First-principles data

tetragonal WB(001) on top of cubic YbHg(110)
functional: r2SCAN+rVV10
separation work: 2.59 J/m^2
closest atomic contact across the interface: 2.33 angstrom
contact potential difference: 1.23 eV

CaInGa3 (Pmn2_1, no. 31)
functional: DFT-r2SCAN
density of states at the Fermi energy: 0.19 per eV per atom